Ba2SrThTe7 [Imm2] by G0W0 with the Wannier-Mott model (from r2SCAN) (remark: with the binding by the Wannier-Mott model) -> calculated optical band gap (G0W0-BSE) 1.04 eV